DFT results

| Crystal | Space group | Method | Result |
|---|---|---|---|
| zinc-blende ZnSe | - | Stillinger-Weber (force field) | volume of the conventional unit cell (8 atoms) 182.2 Å³; volume per atom 22.77 Å³ |
| Mo3Si4 | I4/mmm | r2SCAN | volume of the conventional unit cell 191.5 Å³; number of atoms in the cell 14 |